Computed values

- tetragonal Rb3Mn2Br7 [I4/mmm, No. 139]: r2SCAN+U+rVV10 hole mass (in the ab plane) 4.5 m_e, hole mass (along c) 3.2 m_e
- Sr2Pt4Zn3In [P-4m2]: r²SCAN colour CIELAB (L*) 83, colour CIELAB (a*) 0.00, colour CIELAB (b*) 8, colour CIELAB (C*) 8
- orthorhombic Zr3FeZn [Fmmm, No. 69]: r²SCAN nearest neighbours (Zn–Zn) 2.32 Å, nearest neighbours (Zr–Fe) 2.62 Å
- Ca2ScSbO6 [P21/c], Mg on Sc's site: r2SCAN with HSE06 band edges (remark: further charges may be stable) zero phonon line (electron capture at charge 0) 4.69 eV, relaxation energy (electron capture at charge 0) 1.14 eV, mean phonon energy (electron capture at charge 0) 57 meV, lower bound on the Huang Rhys factor (electron capture at charge 0) 19.8, classical barrier to nonradiative capture (electron capture at charge 0) 2.77 eV, emission peak if radiative (electron capture at charge 0) 3.55 eV
- monoclinic Ba8Rh2Au3 [C2/m, No. 12], neutral Au-site vacancy, site 2a at 0 0 0, Au-rich: r²SCAN unrelaxed formation energy 1.12 eV, change of net moment 0.2 μB
- monoclinic Tl2Cu(SO4)2·6H2O [P2_1/c, No. 14]: r2SCAN+U sizes of spin moments (with spin-orbit coupling, Cu) 0.78 μB, net spin moment (with spin-orbit coupling) 1.00 μB per formula unit
- monoclinic Ba2GeTe5 [Cm, No. 8]: optB88-vdW density of states within about 0.4 eV of the Fermi level 0.158 states/eV per atom
- monoclinic Cu2ZnSiTeSe3 [Cm, No. 8], hole transport: r2SCAN+SOC (remark: The undoped crystal's own electrons and holes change the coefficient by 10 μV/K or more up to 10¹⁸ per cm³ at 600 K and up to 10¹⁹ at 900 K, and the second set's often at heavier doping and lower temperature too. Those values, of which some even have their sign reversed, hang on the gap, and on giving electrons and holes the same relaxation time. r2SCAN usually makes a gap too narrow. HSE06 gives these bands a gap of 1.27 eV) highest power factor over relaxation time (with a coefficient of at least 100 microvolt per K, 300 K) 7.2 ×10¹⁰ W/(m K² s)
- K5LiO2S [P4/mmm]: r2SCAN+rVV10 electron effective mass 0.53 electron masses
- BaSrAl4O8 [P1]: MS0 electron effective mass 0.44 electron masses
- Li6UO6 [R-3m], (10-11) surface, 15.5 Å film: HSEsol computed smallest direct gap 4.126 eV
- tetragonal Ti2NiIn [P4/mmm, No. 123]: r²SCAN (remark: metallic, and in good metals electrons carry most of the heat) bulk over shear modulus 2.20, longitudinal sound speed 5.32 km/s, transverse sound speed 2.83 km/s, mean sound speed 3.16 km/s, Debye temperature 372 K, minimum lattice thermal conductivity 0.95 W/(m K)
- orthorhombic Sc2ZnAl5 [Pbam, No. 55]: r²SCAN computed band gap 0.0 eV
- monoclinic TaFe2Pd8 [C2/m, No. 12]: r²SCAN sizes of spin moments (with spin-orbit coupling, Ta) 0.15 μB, sizes of spin moments (with spin-orbit coupling, Fe) 3.45 μB, net spin moment (with spin-orbit coupling) 7.54 μB per formula unit
- monoclinic B4AsP3 [Cm, No. 8]: r²SCAN hole mass (harmonic mean over directions) 0.327 m_e, highest zone-centre vibration of the computed cell 790.8 cm⁻¹, energy of mixing from BAs and BP in the P63mc structure 12.89 meV/atom
- scheelite-type YVO4: HSE06 formation energy -3.2 eV per atom
- tetragonal Bi2OSe2 [P4/nmm, No. 129]: HSE06 computed layer band gap 1.25 eV
- PbHfO3–LaScO3 heterointerface grown on PbHfO3(001): a dielectric-dependent hybrid+SOC hole barrier from the first layer into the second 0.811 eV, computed first layer's gap 3.484 eV, computed second layer's gap 6.088 eV
- tetragonal CoNi2Ga7(110) slab [I4/mmm, No. 139], no spin: r²SCAN surface energy 1.2 J/m²
- SrO3 [Aea2], Cl on O's site, site 8b at 0.12 0.14 0.62, in equilibrium with the phases into which the crystal would decompose: r2SCAN with HSE06 band edges (remark: further charges may be stable) formation energy with Fermi level at valence band top (charge 0) 0.37 eV, formation energy with Fermi level at valence band top (charge -1) 2.36 eV
- hexagonal Sc2(HPO3)3 [P6_3/m, No. 176]: r²SCAN rms displacement along one axis at 0 K (Sc) 0.047 Å, rms displacement along one axis at 0 K (H) 0.133 Å, rms displacement along one axis at 0 K (P) 0.047 Å, rms displacement along one axis at 0 K (O) 0.068 Å
- orthorhombic LaIrGe [Pnma, No. 62]: r²SCAN field gradient Vzz (La) 7.92 ×10²¹ V/m², field gradient's asymmetry (La) 0.63, quadrupole coupling size (La) 39.4 MHz, highest NQR line (La) 8.09 MHz, field gradient Vzz (Ge) 4.97 ×10²¹ V/m², field gradient's asymmetry (Ge) 0.65
- cubic Ba3PCl3 [Pm-3m, No. 221]: PET-OMAD-S (machine-learned potential) volume 36 Å³ per atom
- tetragonal Ba2IrPtN [P4/mmm, No. 123]: r2SCAN+rVV10 wavelength (dip in reflectance) 480 nm, reflectance (dip in reflectance) 43 %